Within r²SCAN+rVV10, C$_{16}$H$_{13}$NO$_2$S (No. 9) is found to have a volume of the unit cell (132 atoms) of 1263 Å³. Within DFT (r2SCAN), Y2Mn2GaSi (P4mm) is found to have a volume of the unit cell (6 atoms) of 120.2 Å³. Within PET-OMat-S (machine-learned potential), BiVO$_4$ (No. 65) is found to have a volume of the unit cell of 160.0 Å³ and a number of formula units Z of 2. Within PET-MAD-S 1.6 (machine-learned potential), AgAuSnTiTe$_4$ (No. 5) is found to have a volume of the unit cell of 530.7 Å³ and a number of formula units Z of 2. RbY$_2$TlS$_4$ (No. 187) was studied in DFT (PBEsol), where its volume of the unit cell equals 205.5 Å³ and its number of formula units Z equals 1. omeiite (OsAs2) (Pnnm) was studied in DFT (PBEsol), where its volume of the unit cell (Z = 2) equals 100.9 Å³. Rb2CaThTe4 (P2/m) was studied in MACE-MPA-0 (machine-learned potential), where its volume of the unit cell (Z = 1) equals 322.7 Å³. Within hybrid DFT (HSE06), Mo$_2$PtCu (No. 25) is found to have a volume of the unit cell of 57.33 Å³, a number of atoms in the cell of 4 and a volume per atom of 14.33 Å³. Within SevenNet-0 (machine-learned potential), FeB-type ZrGe is found to have a volume of the unit cell (Z = 4) of 153.8 Å³. MgAs$_2$ (No. 64) was studied in DFT (r2SCAN), where its volume of the unit cell (36 atoms) equals 778.4 Å³ and its volume per atom equals 21.62 Å³. LaAg2Sn2 (I4/mmm) was studied in SCAN+rVV10, where its volume of the unit cell (Z = 2) equals 241.1 Å³. Within optB88-vdW, K$_2$MgCl$_2$I$_2$ (No. 139) is found to have a volume of the unit cell of 437.4 Å³ and a number of formula units Z of 2. PbHCl (No. 129) was studied in PET-OMAD-S (machine-learned potential), where its volume of the unit cell equals 111.4 Å³ and its number of formula units Z equals 2. Within DFT (PBE), SnGeO4 (F-43m) is found to have a volume of the unit cell (24 atoms) of 608.5 Å³. ZrSi$_2$O$_6$ (No. 21) was studied in DFT (PBEsol), where its volume of the unit cell equals 307.1 Å³, its number of atoms in the cell equals 18 and its volume per atom equals 17.06 Å³. Within r²SCAN+rVV10, Sc$_3$SiO (No. 127) is found to have a volume of the unit cell (Z = 2) of 159.1 Å³.